DFT results

According to r2SCAN+rVV10, PtSeS in C2/m (at 300 K) has an upper cut-off frequency enclosing 50% of the integrated spectral thermal conductivity κ(ω) of 62 cm^-1 and an upper cut-off frequency enclosing 90% of the integrated spectral thermal conductivity κ(ω) of 118 cm^-1.
At the DFT (r2SCAN) level, VPt8 in I4/mmm (at 300 K) shows an upper cut-off frequency enclosing 50% of the integrated spectral thermal conductivity κ(ω) of 62 cm^-1 and an upper cut-off frequency enclosing 90% of the integrated spectral thermal conductivity κ(ω) of 133 cm^-1.